Computed values

crystal	symmetry	functional	result
TiMoN2	P-6m2	HSE06	volume of the conventional unit cell 38.08 Å³; number of atoms in the cell 4
Ta3Mo2Rh	P4/mmm, No. 123	PET-OMAD-S (machine-learned potential)	volume of the conventional unit cell 96.83 Å³; number of atoms in the cell 6
ZnBe(CN2)2	C222	r²SCAN	volume of the conventional unit cell 177.8 Å³; number of atoms in the cell 16; volume per atom 11.11 Å³
Sr2(O2)F2	C2/m	r2SCAN+rVV10	volume of the conventional unit cell 183.5 Å³; number of formula units Z 2; volume per atom 15.29 Å³
hcp Ag	P63/mmc, No. 194	PBEsol	volume of the conventional unit cell (2 atoms) 33.38 Å³; volume per atom 16.69 Å³
La2RuIn3	P63/mmc, No. 194	r²SCAN	volume of the conventional unit cell (12 atoms) 293.2 Å³; volume per atom 24.43 Å³
Tl3GaP4	Pm, No. 6	SevenNet-0 (machine-learned potential)	volume of the conventional unit cell 216.2 Å³; number of atoms in the cell 8; volume per atom 27.03 Å³
In2O3	C2/m, No. 12	CHGNet 0.3.0 (machine-learned potential)	volume of the conventional unit cell (Z = 4) 275.7 Å³; volume per atom 13.79 Å³
Zr2CuSb3	P-4m2, No. 115	r²SCAN	volume of the conventional unit cell 133.1 Å³; number of formula units Z 1
CaMo5O8	P21/c, No. 14	r2SCAN+U	volume of the conventional unit cell (56 atoms) 708.4 Å³; volume per atom 12.65 Å³
Cd3ZnS4	R3m, No. 160	optB88-vdW	volume of the conventional unit cell (hexagonal axes) 585.1 Å³; number of formula units Z 3
TaNb2CN2	P-6m2	PET-MAD-S 1.6 (machine-learned potential)	volume of the conventional unit cell (Z = 1) 66.60 Å³
La6PdSe5	C2/m, No. 12	r2SCAN+rVV10	volume of the conventional unit cell (Z = 2) 675.8 Å³; volume per atom 28.16 Å³
Hg3SeTe2	Cc, No. 9	PET-MAD-S 1.6 (machine-learned potential)	volume of the conventional unit cell 805.1 Å³; number of formula units Z 4
Ga2GeTe	I-42d	r²SCAN	volume of the conventional unit cell (Z = 4) 424.5 Å³; volume per atom 26.53 Å³
CrVO4	I41md	r2SCAN+U+rVV10	volume of the conventional unit cell 233.0 Å³; number of formula units Z 4; volume per atom 9.710 Å³
B3P2Sb	Imm2, No. 44	PBEsol	volume of the conventional unit cell 160.6 Å³; number of atoms in the cell 12; volume per atom 13.38 Å³
Pu3Al	P4mm, No. 99	PBEsol	volume of the conventional unit cell (Z = 1) 78.17 Å³
BaInAu2Zn	I-4m2, No. 119	HSE12s+SOC	volume of the conventional unit cell 249.3 Å³; number of atoms in the cell 10; volume per atom 24.93 Å³
GaBP2	P-4m2, No. 115	PBE	volume of the conventional unit cell (Z = 1) 64.61 Å³
Y2Ir2Ga	Immm, No. 71	PBEsol	volume of the conventional unit cell (Z = 2) 196.4 Å³; volume per atom 19.64 Å³
ordered NaCl0.75Br0.25	Pm-3m, No. 221	vdW-DF-cx	volume of the conventional unit cell (8 atoms) 191.3 Å³
PbGe3Te4	R3m, No. 160	PET-OMat-S (machine-learned potential)	volume of the conventional unit cell (hexagonal axes, Z = 3) 749.0 Å³; volume per atom 31.21 Å³
Zr4MoN5	R-3m, No. 166	PBEsol	volume of the conventional unit cell (hexagonal axes) 341.6 Å³; number of atoms in the cell 30
Hf6CoGe2	P-62m, No. 189	r²SCAN	volume of the conventional unit cell (Z = 1) 169.5 Å³
LiScTiO4	P4322	r²SCAN	volume of the conventional unit cell 315.0 Å³; number of formula units Z 4
Fe8Al	R-3, No. 148	r²SCAN	volume of the conventional unit cell (hexagonal axes, Z = 3) 320.8 Å³
K4AtO5	I4, No. 79	r²SCAN	volume of the conventional unit cell 372.2 Å³; number of formula units Z 2
VMoN2	P63/mmc	PBE	volume of the conventional unit cell 74.56 Å³; number of atoms in the cell 8
CoNi2B2	C2/m	r²SCAN	volume of the conventional unit cell 167.8 Å³; number of atoms in the cell 20
Ni5Ag2Sn	I4/mmm, No. 139	SevenNet-0 (machine-learned potential)	volume of the conventional unit cell (Z = 2) 218.0 Å³
Ag3AsO3	R3c	PBEsol	volume of the conventional unit cell (hexagonal axes, 42 atoms) 577.7 Å³; volume per atom 13.75 Å³